Computed values

Formula, Space group, Method, Volume of the unit cell [Å³], Number of formula units Z
B4N3P, P-6m2, PET-OMat-S+D3(BJ) (machine-learned potential), 85.34, 1
ZrSnSe3, Pnma, r²SCAN+rVV10, 542.4, 4